Computed values

[DFT-r2SCAN] AuF3 (R-3c): VB1–VB2 splitting in the spin channel of the VBM = 0.00 eV
[r²SCAN+U] Mg2CrO2(BO3) (Pbam): VB1–VB2 splitting in the spin channel of the VBM = 0.00 eV
[DFT-r2SCAN] Cr1 Cu1 S4 Zr1 (P2, monoclinic): VB1–VB2 splitting in the spin channel of the VBM = 0.06 eV
[r²SCAN+U] K2FeF5 (Pnma): VB1–VB2 splitting in the spin channel of the VBM = 0.00 eV
[r²SCAN+U+rVV10] Cl6 Cr1 Hg1 Na1 (P3̄1c, trigonal): VB1–VB2 splitting in the spin channel of the VBM = 0.00 eV
[r²SCAN+rVV10] Li1 Np2 Rb3 S6 (C2/m, monoclinic): VB1–VB2 splitting in the spin channel of the VBM = 0.00 eV
[DFT-r2SCAN] AcMnIO6 (P312): VB1–VB2 splitting in the spin channel of the VBM = 0.08 eV
[r²SCAN+U] TiV3Sb2(PO4)6 (P1): VB1–VB2 splitting in the spin channel of the VBM = 0.86 eV, energy separation between the spin-up and spin-down valence-band maxima = 2.58 eV
[r²SCAN+U] Co1 O3 Rb1 Tl1 (P1̄, triclinic): VB1–VB2 splitting in the spin channel of the VBM = 0.01 eV
[r²SCAN+U] Mg1 Mn1 O6 Te1 (P3̄1c, trigonal): VB1–VB2 splitting in the spin channel of the VBM = 0.05 eV